Computed values

rev-vdW-DF2 run on Al2Sc6CN (Fm-3m), uniaxially strained by +1.2% along [111] finished: density of states within about 0.2 eV of the Fermi level = 0.343 states/eV per atom